DFT results

## ZnZr2Ti2N3 (space group P63/mmc), no spin
r2SCAN results
formation energy per atom: -1.44 eV/atom

## BiSbNb2O8 (space group P-1, No. 2)
r2SCAN results
formation energy per atom: -2.28 eV/atom

## HfLuNO2 (space group I212121, No. 24)
HSE06 results
formation energy per atom: -2.95 eV/atom

## Sn2Pb2HgTe5 (space group Imm2, No. 44)
SevenNet-l3i5 (machine-learned potential) results
formation energy per atom: -0.29 eV/atom